At the HSE level, Pt substituting for Ag in Rb2AgBr3 (Pnma) (1 in 8) shows a calculated E_LUMO − E_HOMO of 2.042 eV, a total spin magnetic moment of the cell of 1 μ_B and a highest spin moment of any atom of 0.708 μ_B. At the rev-vdW-DF2 level, Te-site As (site 2 of 2) in Ag₂ZnSnSTe₃ (Cm, monoclinic) (1 in 12) shows a calculated E_LUMO − E_HOMO of 0.000 eV. At the HSE level, Fe-site Pt in ZrTiFe₂Ir₂Al₂ (P-4m2, tetragonal) (1 in 8) shows a calculated E_LUMO − E_HOMO of 0.000 eV, a total spin magnetic moment of the cell of 2 μ_B and a highest spin moment of any atom of 1.613 μ_B. According to GGA-PBEsol, a neutral P vacancy in Ga₆P₂As₃Sb (Pmm2, orthorhombic) (24-atom cell) has a calculated E_LUMO − E_HOMO of 0.000 eV. At the rVV10 level, a neutral S vacancy (site 3 of 6) in Hf3ZrS6Se2 (P3m1) (48-atom cell) (remark: doubtful: the moment doesn't fit the electron count, so bands are partly filled on this k-mesh) shows a calculated E_LUMO − E_HOMO of 0.000 eV. According to LDA, skutterudite IrP₃ (Im-3, cubic) has a calculated E_LUMO − E_HOMO of 0.156 eV. According to HISS, F-site O (site 2 of 2) in LiVF₆ (C2/m, monoclinic) (2.78% O) has a calculated E_LUMO − E_HOMO of 4.233 eV, a total spin magnetic moment of the cell of 1 μ_B and a highest spin moment of any atom of 0.881 μ_B. At the HSE level, Ba₃Au₂Zn₂As₄ (P-3m1, trigonal) shows a calculated E_LUMO − E_HOMO of 0.072 eV. According to r²SCAN, S substituting for As in chalcopyrite CdSnAs2 (I-42d) (1 in 20) has a calculated E_LUMO − E_HOMO of 0.000 eV. According to LDA, ordered Ge₀.₇₅Si₀.₂₅ (Pmma, orthorhombic) has a calculated E_LUMO − E_HOMO of 0.184 eV and a calculated width of the largest electronic gap close to E_F of 0.255 eV. At the HSE level, Cu-site Pd in CaCu₂SiS₄ (I-42m, tetragonal) (1 in 8) shows a calculated E_LUMO − E_HOMO of 1.386 eV, a total spin magnetic moment of the cell of 1 μ_B and a highest spin moment of any atom of 0.571 μ_B. At the DD-RSH-CAM level, Cd-site Nb in CdAs₂ (I4₁22, tetragonal) (1 in 8) (remark: doubtful: the moment doesn't fit the electron count, so bands are partly filled on this k-mesh) shows a calculated E_LUMO − E_HOMO of 0.000 eV, a total spin magnetic moment of the cell of 2 μ_B and a highest spin moment of any atom of 1.403 μ_B. At the LDA level, Fe₃Al₂Si₃ (P-1, triclinic) shows a calculated E_LUMO − E_HOMO of 0.174 eV. According to sX-LDA, a neutral Al vacancy in VAl₂Cl₈ (C2/c, monoclinic) (44-atom cell) has a calculated E_LUMO − E_HOMO of 2.282 eV, a total spin magnetic moment of the cell of 9 μ_B and a highest spin moment of any atom of 2.741 μ_B. At the r²SCAN level, a neutral In vacancy (site 2 of 4) in In₈P₅As₂Sb (Amm2, orthorhombic) (32-atom cell) shows a calculated E_LUMO − E_HOMO of 0.000 eV. At the HISS level, Br substituting for F (site 1 of 3) in SrMnF5 (C2/c) (1 in 20) (remark: not the ground state) shows a calculated E_LUMO − E_HOMO of 3.896 eV, a total spin magnetic moment of the cell of 16 μ_B and a highest spin moment of any atom of 3.456 μ_B. According to HSE, Cd-site In (site 6 of 6) in CdS (Cm, monoclinic) (1 in 18) has a calculated E_LUMO − E_HOMO of 0.000 eV. At the HSE level, P-site Si (site 1 of 2) in Mg₂Sn₂P₃As (C2, monoclinic) (1 in 12) shows a calculated E_LUMO − E_HOMO of 0.660 eV, a total spin magnetic moment of the cell of 1 μ_B and a highest spin moment of any atom of 0.219 μ_B. According to HSE12s, La2FeSnO6 (R-3) (remark: not the ground state) has a calculated E_LUMO − E_HOMO of 3.684 eV and a highest spin moment of any atom of 3.649 μ_B. At the r²SCAN level, Al-site Sb in 413 MAX phase Ti₄AlN₃ (25% Sb) shows a calculated E_LUMO − E_HOMO of 0.000 eV. According to r²SCAN, Au-site Cu in HfAuN (R-3m, rhombohedral) (1 in 8) has a calculated E_LUMO − E_HOMO of 0.000 eV. According to LDA, As-site Sn in Al₆N₃P₂As (Pm, monoclinic) (1 in 4) has a calculated E_LUMO − E_HOMO of 0.000 eV. At the HSE level, K₂Li₂RhO₄ (C2/m, monoclinic) shows a calculated E_LUMO − E_HOMO of 1.163 eV and a highest spin moment of any atom of 0.638 μ_B. According to SCAN+rVV10, Bi-site Sn in In₂AsBi (P-4m2, tetragonal) (1 in 8) has a calculated E_LUMO − E_HOMO of 0.000 eV.